Calculated properties

Ruddlesden-Popper ZrSr2O4, conduction electrons
functional: HSE06+SOC
thermopower at 600 K for a doping level of 1e+18 cm⁻³: -582 μV K⁻¹
thermopower at 600 K for a doping level of 1e+19 cm⁻³: -384 μV K⁻¹
thermopower at 600 K for a doping level of 1e+20 cm⁻³: -188 μV K⁻¹
thermopower at 600 K for a doping level of 1e+21 cm⁻³: -35 μV K⁻¹